Calculated properties

Na₂SnCl₄ in Cmmm / SCAN+rVV10 / calculated Eg (direct) 3.463 eV